NbAu2(11-20)/BaHfN2(001) stack / r2SCAN+rVV10 / closest atomic contact across the interface 1.96 angstrom / dipole potential step across the interface 4.19 eV
tetragonal MoO2(100)/Ni3Sn4(100) stack / r2SCAN+rVV10 / closest atomic contact across the interface 1.77 angstrom / ΔΦ (MoO2 relative to Ni3Sn4) 2.00 eV
CoPt(001)/SrTiO3(100) stack / r2SCAN+rVV10 / closest atomic contact across the interface 1.89 angstrom / dipole potential step across the interface -0.08 eV
R-3m KPrO2(0001) on P6322 SrTa4O11(11-20) / r2SCAN+rVV10 / closest atomic contact across the interface 1.84 angstrom
Tc(0001)/AgScO2(01-12) stack / r2SCAN+rVV10 / closest atomic contact across the interface 2.09 angstrom / dipole potential step across the interface 1.16 eV
AlB2(10-11)/TlInTe2(100) stack / r2SCAN+rVV10 / closest atomic contact across the interface 2.33 angstrom / dipole potential step across the interface -0.129 eV
Ni3Sn4(001)/SiC2N4(110) stack / r2SCAN+rVV10 / closest atomic contact across the interface 2.00 angstrom / dipole potential step across the interface -1.10 eV